Calculated properties

SrCaCu3 (space group Cmcm)
functional: DFT (r2SCAN)
DOS(E_F): 0.44 per eV per atom

Sr2Zn2O2SeTe (space group P3m1)
functional: hybrid DFT (HSE06)
calculated bandgap: 1.95 eV

MoCu (space group Pmmn)
functional: PET-MAD-S 1.6 (machine-learned potential)
E_f: 0.24 eV/atom

Mg2NiSn (space group P63/mmc)
functional: DFT (r2SCAN)
modulus of elasticity in shear: 42.9 GPa
Young's modulus: 108 GPa
Poisson's ratio (μ): 0.26
theoretical density: 5.17 g/cm^3
inverse volume compressibility: 74.2 GPa
universal anisotropy index (5G_V/G_R + K_V/K_R − 6): 0.34

TiSi2-type RuAl2, electron self-trapping
functional: DFT (r2SCAN)
remark: no self-trapped carrier was found
polaron stabilization energy: 0.00 eV

Ca4Zr3TaN8 (space group R-3m)
functional: DFT (r2SCAN)
bandwidth of hyperbolic dispersion: 0.00 eV
average interband dielectric loss factor ε″ over the 800–2500 nm band: 0.37

Ti3SnN2 (space group P63/mmc)
functional: DFT (r2SCAN)
ρ × λ (worst axis): 13.4 ×10⁻¹⁶ Ω m²

BiCoVO5 (space group P-1)
functional: r2SCAN+U
minimum vanadium–oxygen bond distance d_min: 1.67 Å
minimum cobalt–oxygen bond distance d_min: 2.04 Å
minimum bismuth–oxygen bond distance d_min: 2.10 Å

Ca2PdSn6 (space group Amm2)
functional: DFT (r2SCAN)
elastic stiffness C11: 75.1 GPa
elastic stiffness C12: 39.5 GPa
elastic stiffness C13: 27.4 GPa
elastic stiffness C22: 89.5 GPa
elastic stiffness C23: 29.2 GPa
elastic stiffness C33: 80.8 GPa

RhCuSn4 (space group I41/amd)
functional: DFT (r2SCAN)
mean atomic volume: 21.5 A^3/atom

Sc2Pd (space group Pnma)
functional: DFT (r2SCAN)
ρ × λ (worst axis): 35.9 ×10⁻¹⁶ Ω m²

Nb2PtAu2 (space group Immm)
functional: DFT (r2SCAN)
interband contribution to ε_2 at 3 eV: 16
interband contribution to ε_2 at 5 eV: 12

SrPbMgH6 (space group P3m1)
functional: DFT (r2SCAN)
compression modulus: 33 GPa

Hf2Zr (space group Cmcm)
functional: DFT (r2SCAN)
ρ × λ (worst axis): 25.3 ×10⁻¹⁶ Ω m²

Ba3Pd9Sn2 (space group Immm), 119Sn Mössbauer parameters
functional: DFT (r2SCAN)
Sn Mössbauer isomer shift with respect to CaSnO3 or SnO2: 1.73 mm/s
nuclear quadrupole splitting of Sn: -1.12 mm/s
main component V_zz of the EFG tensor at Sn: 12.6 ×10²¹ V/m²
Sn-site field-gradient asymmetry parameter: 0.68

Ni4As3SeS4 (space group R3)
functional: DFT (r2SCAN)
selenium 4p occupation number per atom: 4.2
centroid of the occupied Se 4p PDOS (E_F = 0): -4.84 eV
sulfur 3p occupation number per atom: 4.5
centroid of the occupied S 3p PDOS (E_F = 0): -4.66 eV

tetragonal FePt(001) contact on cubic KMgF3(100)
functional: r2SCAN+rVV10 with HSE06 band edges
remark: this method failed a lab check: a barrier's change between two metals on one substrate
electron Schottky barrier: 2.92 eV
hole Schottky barrier: 6.88 eV

Sr2Mg(BO3)2 (space group C2/m)
functional: DFT (r2SCAN)
Sr-projected mean phonon frequency: 141 1/cm
Mg-projected mean phonon frequency: 323 1/cm
B-projected mean phonon frequency: 906 1/cm
O-projected mean phonon frequency: 474 1/cm

MgHgS2 (space group P3m1), p-type conduction
functional: r2SCAN with spin–orbit coupling
remark: The undoped crystal's own electrons and holes change the coefficient by 10 μV/K or more up to 10¹⁸ per cm³ at 900 K, and the second set's often at heavier doping and lower temperature too. Those values hang on the gap, and on giving electrons and holes the same relaxation time. r2SCAN usually makes a gap too narrow. HSE06 gives these bands a gap of 1.72 eV
Seebeck coefficient α for a doping density of 1e+18/cm³ at 900 K: 709 μV K⁻¹
Seebeck coefficient α for a doping density of 1e+19/cm³ at 900 K: 527 μV K⁻¹
Seebeck coefficient α for a doping density of 1e+20/cm³ at 900 K: 330 μV K⁻¹
Seebeck coefficient α for a doping density of 1e+21/cm³ at 900 K: 141 μV K⁻¹

CaNiRhO4 (space group C2/c)
functional: r2SCAN+U
compression modulus: 125 GPa

Fe2MoAl (space group Fm-3m), treated as non-magnetic
functional: DFT (r2SCAN)
compression modulus: 249 GPa

zircon-type HfSiO4, interstitial Al atom (Al_i)
functional: DD-RSH-CAM
transition level (+1/+3) above E_v: 6.04 eV
transition level (+1/+3) below E_c: 2.87 eV

BaSr3Si2O8 (space group P-1)
functional: DFT (r2SCAN)
magnetic moment: 0.00 μB per atom

CuZnSnO4 (space group Imma)
functional: r2SCAN+U
θ_CW: 15 K

MnAgAuZn (space group F-43m)
functional: DFT (r2SCAN)
elastic stiffness C11: 122 GPa
elastic stiffness C12: 112 GPa
elastic stiffness C44: 65.0 GPa

BaSrCa2Te4 (space group P2/m)
functional: r2SCAN+rVV10
r.m.s. amplitude of vibration of calcium parallel to the a axis at 298 K: 0.115 Å
root mean square displacement (RMSD) of Ca along the crystallographic b axis at 298 K: 0.113 Å
r.m.s. amplitude of thermal vibration of Ca along the c-axis at T = 298 K: 0.111 Å
r.m.s. amplitude of vibration of tellurium parallel to the a axis at 298 K: 0.106 Å
root mean square displacement (RMSD) of Te along the crystallographic b axis at 298 K: 0.105 Å
r.m.s. amplitude of thermal vibration of Te along the c-axis at T = 298 K: 0.105 Å

SrAg2InAl (space group Imm2)
functional: DFT (r2SCAN)
bandwidth of hyperbolic dispersion: 0.00 eV
average interband dielectric loss factor ε″ over the 800–2500 nm band: 29

Ba3Sn2P4 (space group C2/c)
functional: r2SCAN+rVV10
m*_h,b: 0.14 m0
m_h* (28° from c): 0.85 m0
hole eff. mass (2° from [101]): 2.2 m0

Cd2Zn2TeSe3 (space group C2)
functional: r2SCAN+rVV10 and r2SCAN
maximum thickness-shear electromechanical coupling coefficient k²: 0.6 %
largest effective transverse piezoelectric coefficient of a clamped film: 0.13 C/m²
maximum harvesting FOM (e_31,f)²/(ε_0ε_r): 0.2 GPa

VNi7Ge2 (space group I4/mmm), under an applied pressure of 2 GPa
functional: DFT (r2SCAN)
volume strain ε_V: -1.057 %

CsCr5Se8 (space group C2/m)
functional: DFT (r2SCAN)
one-dimensional r.m.s. amplitude of vibration of cesium atoms at 298 K: 0.144 Å
one-dimensional r.m.s. amplitude of vibration of chromium atoms at 298 K: 0.083 Å
one-dimensional r.m.s. amplitude of vibration of selenium atoms at 298 K: 0.085 Å

Cu2Zn5Ga12 (space group C2/m)
functional: DFT (r2SCAN)
NN Ga–Ga separation: 2.50 Å
minimum zinc–gallium bond distance d_min: 2.50 Å
minimum copper–gallium bond distance d_min: 2.54 Å